Crystal & Space group & Theory & Optical absorption per unit volume of a small spherical particle in water between 400 and 700 nm [μm²/μm³] & Optical absorption per unit volume of a small spherical particle in water between 700 and 1350 nm [μm²/μm³] \\
\hline
Mg3HfPt12 & P4/mmm & r²SCAN & 11 & 4.9 \\